Al5 Ge1 in Cmmm, No. 65 | r²SCAN | ε″ (interband, 3 eV) 7.4 | ε″ (interband, 5 eV) 1.5
Nd1 S3 in Cmcm, No. 63 | BEEF-vdW | atomic volume 22.0 Å³ per atom
B2 Cr1 H1 Li1 O6 in Cc, No. 9 | r2SCAN+U | theoretical min. direct gap 0.87 eV
Pt1 Rh5 V2 in Amm2, No. 38 | r²SCAN | elastic tensor component C11 521 GPa | elastic tensor component C12 172 GPa | elastic tensor component C13 173 GPa | elastic tensor component C22 473 GPa | elastic tensor component C23 177 GPa | elastic tensor component C33 476 GPa
CaSb2O6 in C2/m | r²SCAN | ΔHf -1.94 eV/atom
YCo2Zn10 in Fmmm | r²SCAN | nearest-neighbour Co–Co distance 2.45 Å | nearest-neighbour Zn–Zn distance 2.45 Å | NN Co–Zn separation 2.48 Å | NN Y–Zn separation 3.07 Å
Ba1 Ge3 Pt1 in I4mm, No. 107 | PBEsol with spin–orbit coupling | ρ (I ∥ a) at room temperature 19 μΩ cm | c-axis resistivity at room temperature 27 μΩ cm
Ba6 Mo3 O18 W1 in R3, No. 146 | PET-OMAD-S (machine-learned potential) | bulk modulus K 74 GPa
Cr2 Mn1 Mo1 O8 in Cmmm, No. 65 | r2SCAN+U | bare plasma frequency ωpl 1.56 eV | rms electron group velocity at EF 1.91 ×10⁵ m/s | ρ0 × λ 41.8 ×10⁻¹⁶ Ω m² | minimum unscreened plasma frequency 1.12 eV | maximum plasma frequency 1.83 eV | figure of merit ρλ along the optimal transport axis 32.1 ×10⁻¹⁶ Ω m²
Cs2S in Pnma | r2SCAN+rVV10 | bulk modulus K 17 GPa; vs lab value: bulk modulus = 6.7 GPa
Ag1 Ba1 Ga1 in C2/m, No. 12 | r²SCAN | mean Bader charge on barium atoms 1.19 e | mean Bader charge on silver atoms -0.70 e | mean Bader charge on gallium atoms -0.49 e
Bi3 Ge2 Pt4 in C2/m, No. 12 | r²SCAN | atomic volume 21.3 Å³ per atom